Calculated properties

According to r2SCAN+rVV10, the trigonal Sr₂CdO₃(101̄0) surface (P3̄m1) (6.1 Å thick film) (remark: doubtful: the cells may differ in a second way, such as a distortion that only some of them made, so their differences needn't come from the stated change) has a CBM depth below vacuum of 2.6 eV. At the mTASK level, the (010) surface of BaAg2GeS4 (I222) (10.3 Å film) shows a CBM depth below vacuum of 2.7 eV.